DFT results

Q: What does r2SCAN+U give for MnAs2O4 (space group P42/mbc)?
A: The unit cell volume is 425.0 Å³, the number of formula units Z is 4 and the volume per atom is 15.18 Å³.